Computed values

| formula | symmetry | system | theory | remark | result |
|---|---|---|---|---|---|
| chalcopyrite silver aluminum diselenide | I4̄2d | ε_[001] = -1%, uniaxial | MACE-MPA-0 (machine-learned potential) | - | strain energy 0.189 meV per atom; uniaxial stress (tension positive) -0.237 GPa |
| hexagonal scandium manganese germanide (ScMnGe) | P6̄2m | - | r²SCAN | - | one-dimensional rms displacement of Sc atoms at 298 K 0.078 Å; one-dimensional rms displacement of Mn atoms at 298 K 0.081 Å; one-dimensional rms displacement of Ge atoms at 298 K 0.077 Å |
| monoclinic CuV₂(PO₄)₃ | C2 | - | r2SCAN+U | - | m(Cu) -0.47 Bohr magnetons |
| ScHOSe | P21/m | - | MS2 | - | atomic volume 14.4 Å^3/atom |
| triclinic yttrium tantalum oxide (Y₃TaO₇) | P1̄ | - | r²SCAN | - | mean Y Bader volume 12.5 Å^3; mean Ta Bader volume 9.0 Å^3; mean O Bader volume 14.2 Å^3 |
| AgGaAl4S8 | P-42m | electrons | HSE06 with spin–orbit coupling | - | S at carrier concentration 1e+18 cm⁻³ and T = 600 K -588 μV K⁻¹; S at carrier concentration 1e+19 cm⁻³ and T = 600 K -395 μV K⁻¹; S at carrier concentration 1e+20 cm⁻³ and T = 600 K -231 μV K⁻¹; S at carrier concentration 1e+21 cm⁻³ and T = 600 K -104 μV K⁻¹ |
| KSr4(BO3)3 | Ama2 | holes | HSE06 with spin–orbit coupling | The holes are so heavy that they may hop rather than move in bands, which the calculation assumes | S at carrier concentration 1e+18 cm⁻³ and T = 900 K 775 μV K⁻¹; S at carrier concentration 1e+19 cm⁻³ and T = 900 K 577 μV K⁻¹; S at carrier concentration 1e+20 cm⁻³ and T = 900 K 378 μV K⁻¹; S at carrier concentration 1e+21 cm⁻³ and T = 900 K 175 μV K⁻¹ |
| CsSiHTeSe | Cm | - | r2SCAN+rVV10 | - | formation energy -0.63 eV/atom |
| tetragonal La₈Ge₅S | I4̄ | - | r²SCAN | - | atomic volume 28.8 Å^3/atom |
| Na2TlCl5 | I4mm | - | PBEsol | - | average electron effective mass 0.54 m_e |
| CaYSn2 | P4/mmm | - | HSE06 | - | G_Hill 24.85 GPa; isotropic Young's modulus in the Voigt–Reuss–Hill (VRH) scheme 64.33 GPa; elastic stiffness coefficient c11 73.39 GPa; elastic stiffness coefficient c12 37.90 GPa; elastic stiffness coefficient c13 35.80 GPa; elastic stiffness coefficient c33 110.2 GPa |
| orthorhombic intermetallic V₅Cu | Cmmm | - | HSE06 | without LO-TO splitting | highest phonon wavenumber at q = 0 (without LO–TO splitting) 282 cm^-1 |